Calculated properties

Within r²SCAN, TaRu3Ge2 (space group P4/mmm) (remark: metallic, and in good metals electrons carry most of the heat) is found to have a bulk over shear modulus of 3.11, a longitudinal sound speed of 5.36 km/s, a transverse sound speed of 2.54 km/s, a mean sound speed of 2.86 km/s, a Debye temperature of 351 K and a minimum lattice thermal conductivity of 0.99 W/(m K).